Crystal; Space group; Case; Functional; Remark; Work function [eV]
(101) Al2NbTi surface; I4/mmm, tetragonal; -; r2SCAN meta-GGA; -; 3.82
NdCuSb2; P4/nmm; (102) surface; r2SCAN meta-GGA; -; 3.97
(001) Au3Sc surface; Pmmn, orthorhombic; thickness t = 14.9 Å; r2SCAN meta-GGA; -; 4.43
(021) IrMn2 surface; Cmcm, orthorhombic; -; r2SCAN meta-GGA; -; 3.74
(112) Ni2YB2C surface; I4/mmm, tetragonal; terminated by B over YNi2C; r2SCAN meta-GGA; -; 3.99
(001) Zr2InTe4 surface; P2/m, monoclinic; -; DFT (PBEsol); -; 3.91
Ag3Zn; P63/mmc; (30-31) surface; r2SCAN meta-GGA; -; 4.35
(100) PdMn3P4 surface; P2_1/m, monoclinic; -; r2SCAN meta-GGA; -; 4.81
(110) InNi2Nd2 surface; P4/mbm, tetragonal; terminated by a half layer of In over Nd; r2SCAN meta-GGA; -; 3.56
(02-27) Bi3Sb4 surface; R-3m, rhombohedral; -; r²SCAN+D4; -; 4.21
(10-10) Ru4Zr3Sc surface; R-3m, rhombohedral; thickness t = 6.6 Å; vdW-DF-C09; -; 3.24
(10-1) Sc6GeSe5 surface; C2/m, monoclinic; -; r2SCAN meta-GGA; -; 3.10
(310) InCo2Zr2 surface; P4/mbm, tetragonal; -; r2SCAN meta-GGA; -; 3.97
(331) Al2CuNi surface; Fm-3m, cubic; without spin polarization; r2SCAN meta-GGA; -; 4.58
CaCu2Al; P63/mmc; (10-10) surface, 3.6 Å film; r²SCAN+D3(BJ)-ATM; doubtful; 3.03
(11-22) GaFe3Ta2 surface; P6_3/mmc, hexagonal; -; r2SCAN meta-GGA; -; 4.22
(001) IrP2 surface; P2_1/c, monoclinic; terminated by P over P and Ir; r2SCAN meta-GGA; -; 4.96
(011) CrVNb surface; Imma, orthorhombic; terminated by VCr2 over Nb; r2SCAN meta-GGA; -; 4.89
(001) MnTiSc2Si2 surface; P-4m2, tetragonal; thickness t = 14.1 Å; DFT (PBEsol); -; 2.94
(212) Bi11Ba13O36 surface; P-1, triclinic; terminated by O over Ba12O10; r2SCAN meta-GGA; -; 2.62
LuAgSn; P-62m; (10-10) surface, ending in Ag over Sn; r2SCAN meta-GGA; -; 4.32
(0001) PdLa2As2 surface; P6_3/mmc, hexagonal; terminated by a half layer of La over As; r²SCAN+rVV10; -; 1.59
(100) Mn3Nb5 surface; P4/mmm, tetragonal; terminated by a half layer of Nb2Mn2 over Nb3Mn; r2SCAN meta-GGA; -; 3.49
(210) FeB-type PtY surface; -; terminated by Pt over Y; r2SCAN meta-GGA; -; 3.39
ScTiN2; R-3m; (10-14) surface; r2SCAN meta-GGA; -; 2.44
Pt5Ni; -; (010) film, about 12 Å thick, with Pd for the outermost Pt; DFT (PBEsol); -; 5.14
(001) PdZr2Sb3 surface; P-4m2, tetragonal; terminated by Sb over Zr; r2SCAN meta-GGA; -; 4.86
(100) Al8Fe4Y surface; I4/mmm, tetragonal; terminated by Al over Al and 4 Fe; r2SCAN meta-GGA; -; 4.36
(101) NiFe2 surface; I4/mmm, tetragonal; -; r2SCAN meta-GGA; -; 3.98
Co2PtAl3; P4/mmm; (101) surface, 10.7 Å film; HSE06 hybrid DFT; -; 3.67
(110) ZnRhRuTa surface; F-43m, cubic; terminated by ZnRhRuTa over ZnRhRuTa; r2SCAN meta-GGA; -; 4.65
GdAuIn; P-62m; (0001) surface, ending in Au2In3 over Gd3Au; r2SCAN meta-GGA; -; 4.34